When GdZnPO [R-3m, No. 166] is calculated with r²SCAN, the average QTAIM charge of Gd is 2.03 e, the average QTAIM charge of Zn is 0.65 e, the average QTAIM charge of P is -1.29 e and the average QTAIM charge of O is -1.39 e.